Computed values

compound	space group	system	method	remark	result	measured
In3Ga2AlSb6	P2	neutral In vacancy (site 1 of 2), 24-atom cell, from the pure elements	SevenNet-l3i5 (machine-learned potential)	-	defect formation enthalpy ΔH_f 1.12 eV	-
trigonal Dy2O3	P-3m1, trigonal	point defect C_O, Wyckoff site 1a, x = 0, y = 0, z = 0	r2SCAN with HSE06 band edges	further charges may be stable; 4f levels left out	ε(3+/4+) − E_v 2.29 eV; E_c − ε(3+/4+) 3.46 eV; ε(0/3+) − E_v 2.51 eV; E_c − ε(0/3+) 3.24 eV; ε(-/0) − E_v 2.75 eV; E_c − ε(-/0) 2.99 eV	-
tetragonal MgZr4Ag	P4/mmm, tetragonal	-	r²SCAN	-	EFG tensor eigenvalue V_zz for Mg -1.20 ×10²¹ V/m²; EFG asymmetry parameter η at the Mg site 0.00; absolute value of the nuclear quadrupole coupling constant of magnesium 5.78 MHz; max. NQR freq. (Mg) 1.73 MHz; EFG tensor eigenvalue V_zz for Ag -4.62 ×10²¹ V/m²; EFG asymmetry parameter η at the Ag site 0.00	-
a-HfO2–SiO2–Al2O3 (66.3 mol% HfO2, 23.2 mol% SiO2, 10.5 mol% Al2O3)	-	-	r2SCAN+rVV10	a learned potential made the glass; this method failed its lab check; its conductivities tend to be low	Allen–Feldman κ at 600 K 0.875 W m-1 K-1	-
fcc Ar	-	2 GPa	HSE06+D3	-	theoretical minimum direct band gap 10.61 eV; hole eff. mass (directional harmonic avg.) 1.950 m0	Ar (fcc, Fm-3m) at ambient pressure: band gap 14.2 eV
triclinic CuTeF6	P-1, triclinic	-	r²SCAN	-	elastic stiffness constant C11 37.7 GPa; elastic stiffness constant C12 -6.4 GPa; elastic stiffness constant C13 19.5 GPa; elastic stiffness constant C22 28.3 GPa; elastic stiffness constant C23 16.9 GPa; elastic stiffness constant C33 61.2 GPa	-
Rb3LiCu2F9	P-3m1	-	r2SCAN shifted to the HSE06 gap	-	index of refraction at 589 nm for light polarized perpendicular to the c-axis 1.64; RI at 589 nm (along c) 1.63	-
orthorhombic CaPt3Al5	Pnma, orthorhombic	-	r²SCAN	-	number of 5d electrons per platinum atom in filled states 9.1; platinum 5d band centre (filled states only, Fermi level at zero) -4.24 eV; number of 3p electrons per aluminum atom in filled states 2.2; aluminum 3p band centre (filled states only, Fermi level at zero) -3.96 eV	-
triclinic C15H10ClFO	P-1, triclinic	-	r2SCAN+rVV10 shifted to the HSE06 gap	-	E_onset (direct absorption, α = 10/μm) 3.23 eV; α_dir(589 nm) 0.00 per μm; ideal solar cell efficiency η (thickness L = 0.5 μm, direct absorption) 4.0 %	-
Nb2GaC(0001) on top of MgSb2O6(101)	-	-	r2SCAN+rVV10	-	shortest interatomic distance across the interface 2.03 Å; dipole-induced potential shift at the interface -0.472 eV	-
rhombohedral BiCO3	R-3m, rhombohedral	-	r2SCAN+rVV10	-	K/μ 2.38; longitudinal sound velocity 3.77 km/s; shear sound velocity 1.96 km/s; average sound velocity 2.19 km/s; Debye temperature (Θ_D) 276 K; minimum lattice contribution to the thermal conductivity 0.76 W m-1 K-1	-
YSc4Pd5	P4/mmm	-	r²SCAN	-	intrinsic resistivity at 300 K 14.0 μΩ cm	-
monoclinic Cu2AgSn6	C2/m, monoclinic	-	r²SCAN	-	V/N 22.7 Å³/atom	-
rhombohedral CsGdS2	R-3m, rhombohedral	-	r2SCAN+rVV10	-	ΔE to next VB (same spin) 0.00 eV	-
rhombohedral CoPtFe5	R3m, rhombohedral	-	r²SCAN	-	density of states N(E) averaged over approximately E_F ± 0.2 eV 0.689 states/eV per atom; spin polarization around the Fermi energy -58.76 %; maximum local spin moment 3.082 μ_B	-
Cs2MnI2Cl2	C2/m	-	HSE	-	largest unsigned sphere-projected magnetic moment among manganese sites 4.37 μ_B	-